First-principles data

r²SCAN gives YGaMoO6 in Pc, No. 7 a density of 5.45 g/cm³, an energy above competing phases of 156 meV/atom and a cohesive energy of 5.81 eV/atom.

r²SCAN+rVV10 gives Al0.58Si0.42O0.684N0.684 glass (remark: a learned potential made the glass) a density of 3.04 g/cm³.

r²SCAN gives TiNbCuAl3 in R3m, No. 160 a density of 5.248 g/cm³, a mean distance to the nearest neighbour of 2.621 Å, a mean distance from Nb to its 16 nearest neighbours of 2.986 Å and a mean distance from Ti to its 16 nearest neighbours of 2.987 Å.

r²SCAN+rVV10 gives CaLa2WO7 in P2_1/c, No. 14 a density of 6.75 g/cm³, an energy above competing phases of 4 meV/atom and a cohesive energy of 6.86 eV/atom.

r²SCAN predicts that Nb3Mo3Al2 in Pmm2 has a density of 7.94 g/cm³, an energy above competing phases of 39 meV/atom, a cohesive energy of 5.67 eV/atom and a states at Fermi level of 0.93 per eV per atom.

r²SCAN gives Sr3HfO5 in P4/mmm, No. 123 a density of 5.95 g/cm³ and a cohesive energy of 6.17 eV/atom.

r²SCAN+rVV10 predicts that Hf0.81Si0.19O1.085N0.61 glass (remark: a learned potential made the glass) has a density of 8.600 g/cm³, a Young's modulus of 155.753 GPa, a mean coordination of the cations of 5.662, a mean bond length of 2.069 Å and a formation energy of -2.811 eV/atom.

PBEsol predicts that V4Mo7ReN16 in Pmm2, No. 25 has a density of 7.70 g/cm³, an energy above competing phases of 69 meV/atom and a states at Fermi level of 0.33 per eV per atom.

r²SCAN+rVV10 predicts that BSe2 in P2_1/c, No. 14 has a density of 3.90 g/cm³, an energy above competing phases of -11 meV/atom and a cohesive energy of 4.07 eV/atom.

r²SCAN+rVV10 gives (TiO2)0.69(Nb2O5)0.149(HfO2)0.161 glass (remark: a learned potential made the glass) a density of 4.935 g/cm³, a Young's modulus of 111.582 GPa, a mean coordination of the cations of 5.814, a mean bond length of 1.981 Å and a formation energy of -3.225 eV/atom.

r²SCAN gives IrPtCuAl in Pmmm a density of 14.79 g/cm³, a mean distance to the nearest neighbour of 2.588 Å, a lattice constant a of 3.056 Å, a lattice constant b of 4.177 Å, a lattice constant c of 4.203 Å and a mean distance from the Ir site to its 12 nearest neighbours of 2.716 Å.

r²SCAN predicts that FrWCl7 in P-1, No. 2 (treated as non-magnetic) has a density of 3.90 g/cm³ and a states at Fermi level of 0.391 per eV per atom.